alpha-VTeO4; r²SCAN+U+rVV10 (remark: the magnetic order is undecided); magnetic moment: 1.00 μB per formula unit
MnFe3Pt2Ni2 in Amm2; LAK (remark: another spin order may be lower); magnetic moment per formula unit: 15.29 μB
VFe2Ni in R-3m; DFT (PBEsol); total spin moment: 3.54 μB/formula unit
Ti3Al2O in P4132; r²SCAN+rVV10; total magnetic moment: 0.00 μB per formula unit
ScAg3GaBi3 in R3m; r²SCAN+rVV10; magnetic moment: 0.00 μB/formula unit
CoNiRh14 in Amm2; DFT (r2SCAN); total magnetic moment: 0.00 μB per formula unit
CaY6ThCON6 in P4/mmm; r²SCAN+rVV10; total spin moment per formula unit: 0.00 μB
VSn3S3Se5 in Pm; optPBE-vdW (remark: another spin order may be lower); total magnetic moment: 0.74 μB per formula unit